Simulation summary

compound & symmetry & system & functional & remark & result \\
\hline
PtCu2Au3 & C2/m & - & DFT (r2SCAN) & - & perceptual lightness L* 82; a* value 1; b* 6; CIELAB chroma C* 6 \\
Ta5Fe & P4/mmm & (100)-plane biaxial strain: +2.4% & EAM (force field) & - & mean atomic volume 16.8 Å³/atom \\
C8H14CaN4O8S2 & P-1 & - & r2SCAN+rVV10 & - & mean atomic volume 9.6 Å³/atom \\
K2LiBiCl6 & P2_1/c & - & r2SCAN+rVV10 & - & potassium 3p occupation number per atom 6.0; normalized first moment of the occupied K 3p projected density of states about the VBM -11.54 eV; bismuth 6s occupation number per atom 2.0; normalized first moment of the occupied Bi 6s projected density of states about the VBM -8.69 eV; bismuth 6p occupation number per atom 1.8; chlorine 3p occupation number per atom 5.6 \\
TiIrPtAl & I-4m2 & - & DFT (r2SCAN) & - & elastic shear modulus 104 GPa; E 273 GPa; Poisson ratio 0.31; density 13.2 g/cm3; incompressibility K 234 GPa; universal anisotropy factor AU 0.82 \\
KPt2S3 & R-3m & vacancy on the K sublattice (VK) & r2SCAN with HSE06 band edges & further charges may be stable & unpaired-spin count for q = 0 1; unpaired-spin count for q = -1 0.00 \\
In2S3 & I4_1/amd & Sn replacing In (SnIn), direct coordinates 0 0 0, Wyckoff symbol 8c & r2SCAN with HSE06 band edges & further charges may be stable & unpaired-spin count for q = +1 0.00; unpaired-spin count for q = 0 1 \\
HfZr2Si2 & P4/mbm & - & DFT (r2SCAN) & - & mean imaginary part of the interband dielectric function from 800 to 2500 nm 29 \\
ScAuAl4Ge2 & R-3m & - & DFT (r2SCAN) & - & unscreened Drude plasma energy 4.00 eV; smallest principal Drude plasma energy ħω_p 2.21 eV; lowest-energy plasmon 16.02 eV; solar absorptance of an opaque sample 49 %; T_vis of a 10 nm film 18 %; hyperbolic spectral bandwidth Δ(ħω) 0.10 eV \\
ZrCoZn3 & P2_1/m & - & DFT (r2SCAN) & - & dNN(Zn–Zn) 2.45 angstrom; closest Co–Zn contact distance 2.46 angstrom; closest Zr–Co contact distance 2.73 angstrom \\
HoCdRhO4 & Imma & - & r2SCAN shifted to the HSE06 gap & - & long-wavelength index of refraction 2.21; electronic contribution to the dielectric constant 4.87; refractive index at 589 nm 2.31; double refraction at long wavelengths 0.093; birefringence Δn at 589 nm 0.115; threshold energy for direct absorption of 1 per micrometer 2.84 eV \\
Y3(SeO3)4F & P6_3 & at a temperature of 300 K & DFT (r2SCAN) & - & cubic force at classical thermal amplitudes (% of harmonic) 15; percent of heat-carrying phonon scattering due to four-phonon processes 25; Wigner coherence term as a percentage of total κL 39 \\